Simulation summary

## ClI₇Nb₂ in Cc
PET-MAD, harmonic (on a structure that the potential relaxed and DFT didn't) results
upper-to-lower edge frequency ratio of the lowest phonon band gap (machine-learning potential, 1 if no gap): 1.07
zero-point vibrational energy (ZPVE) from a machine-learning interatomic potential: 20.3 meV/atom
vibrational entropy at 298 K from a machine-learning potential: 470 J/(mol K)
MLIP harmonic CV(298 K): 242 J/(mol K)

## α-magnesium bismuthide (Mg3Bi2) in P3̄m1
DFT-PBEsol results
wavenumber of the lowest-lying optical phonon at the Brillouin zone centre (negative if imaginary): 52.27 cm-1
coefficient of linear expansion at 300 K averaged over the three principal axes: 18.62 ×10⁻⁶ K⁻¹
basal-plane linear expansion coefficient α⊥ at 300 K: 18.26 ×10⁻⁶ K⁻¹
CTE ∥ c at 300 K: 19.34 ×10⁻⁶ K⁻¹
macroscopic Grüneisen parameter at 300 K: 1.556
heat capacity at constant pressure (300 K): 122.75 J/(mol K)

## CaGeHSc in P6̄m2
PET-OMAD-S (machine-learned potential) results
wavenumber of the lowest-lying optical phonon at the Brillouin zone centre (negative if imaginary): 94.10 cm-1
coefficient of linear expansion at 300 K averaged over the three principal axes: 2.504 ×10⁻⁶ K⁻¹
macroscopic Grüneisen parameter at 300 K: 0.227
heat capacity at constant pressure (300 K): 80.92 J/(mol K)
entropy at 298.15 K: 106.92 J/(mol K)

## AgAl₃ in P4/mmm
DFT-PBEsol results
wavenumber of the lowest-lying optical phonon at the Brillouin zone centre (negative if imaginary): 76.78 cm-1
coefficient of linear expansion at 300 K averaged over the three principal axes: 18.98 ×10⁻⁶ K⁻¹
basal-plane linear expansion coefficient α⊥ at 300 K: 19.81 ×10⁻⁶ K⁻¹
CTE ∥ c at 300 K: 17.33 ×10⁻⁶ K⁻¹
macroscopic Grüneisen parameter at 300 K: 2.207
heat capacity at constant pressure (300 K): 97.40 J/(mol K)

## CsLuS2 in R-3m
PET-OMAD-S (machine-learned potential) results
entropy at 298.15 K: 163.52 J/(mol K)

## HfAu3 in Pmmn, element: Au
PBEsol, harmonic results
ratio of upper to lower edge frequency of the lowest phonon band gap (PBEsol, 1 if no gap): 1
zero-point vibrational energy calculated with PBEsol: 18.5 meV/atom
S_vib (298 K, PBEsol): 179.6 J/(mol K)
PBEsol gold phonon band center: 96 cm-1
mean force constant of Au (PBEsol): 119 N/m
PBEsol rms displacement of Au along one axis at 0 K: 0.0319 Å

## PbSn₃Te₄ in Pm3̄m
PET-OMAD-S (machine-learned potential) results
coefficient of linear expansion at 300 K averaged over the three principal axes: 21.99 ×10⁻⁶ K⁻¹
macroscopic Grüneisen parameter at 300 K: 2.141
heat capacity at constant pressure (300 K): 205.44 J/(mol K)
entropy at 298.15 K: 414.80 J/(mol K)

## GaAl3Sb4 in P-4m2
DFT-PBEsol results
wavenumber of the lowest-lying optical phonon at the Brillouin zone centre (negative if imaginary): 52.88 cm-1
coefficient of linear expansion at 300 K averaged over the three principal axes: 4.636 ×10⁻⁶ K⁻¹
macroscopic Grüneisen parameter at 300 K: 0.564
heat capacity at constant pressure (300 K): 184.72 J/(mol K)
entropy at 298.15 K: 277.12 J/(mol K)

## KGaGe in P63/mmc, element: K
r²SCAN+rVV10, harmonic results
r2SCAN ratio of the top to the bottom of the first phonon gap (1 if gapless): 1
zero-point energy EZP from r2SCAN phonons: 25.7 meV/atom
lattice vibrational entropy (r2SCAN, T = 298 K): 116.4 J/(mol K)
r2SCAN K-projected mean phonon frequency ⟨ω⟩: 109 cm-1
⟨F⟩_K (r²SCAN): 28 N/m
RMS displacement of K along one axis at 0 K (r2SCAN): 0.0649 Å

## orthorhombic nickel germanide (NiGe)
PET-OMAD, quasi-harmonic to first order, at constant pressure (on a structure that the potential relaxed and DFT didn't) results
MLIP-predicted specific heat at constant pressure at 300 K: 47.8 J/(mol K)

## BaClI in P4/nmm
PET-OMAD-S (machine-learned potential) results
wavenumber of the lowest-lying optical phonon at the Brillouin zone centre (negative if imaginary): 47.96 cm-1
coefficient of linear expansion at 300 K averaged over the three principal axes: 29.25 ×10⁻⁶ K⁻¹
basal-plane linear expansion coefficient α⊥ at 300 K: 34.06 ×10⁻⁶ K⁻¹
CTE ∥ c at 300 K: 19.66 ×10⁻⁶ K⁻¹
macroscopic Grüneisen parameter at 300 K: 1.961
heat capacity at constant pressure (300 K): 76.98 J/(mol K)

## MgZn2Se3 in I-4m2
DFT-PBEsol results
wavenumber of the lowest-lying optical phonon at the Brillouin zone centre (negative if imaginary): 58.11 cm-1
mean high-frequency relative permittivity: 6.394
coefficient of linear expansion at 300 K averaged over the three principal axes: 6.263 ×10⁻⁶ K⁻¹
macroscopic Grüneisen parameter at 300 K: 0.669
heat capacity at constant pressure (300 K): 141.06 J/(mol K)
entropy at 298.15 K: 212.16 J/(mol K)